Computed values

formula & space group & theory & average volume per atom [Å³ per atom] \\
\hline
AsGa$_2$N & R3m & LDA & 16.4 \\
CsKSeTe & P3m1 & HSE06 & 45.2 \\
BaCa2CdS4 & Cmcm & r²SCAN+rVV10 & 25.2 \\
aluminum orthoniobate & I4$_1$md & HSE06 & 10.2 \\